Computed values

[r²SCAN] Mg2Rh3Zn (No. 65): mean net atomic charge of Mg from Bader analysis = 1.59 e, mean net atomic charge of Rh from Bader analysis = -1.18 e, mean net atomic charge of Zn from Bader analysis = 0.35 e
[r2SCAN+rVV10] PbSe6Sr5 (No. 12): mean net atomic charge of Sr from Bader analysis = 1.50 e, mean net atomic charge of Pb from Bader analysis = 0.97 e, mean net atomic charge of Se from Bader analysis = -1.41 e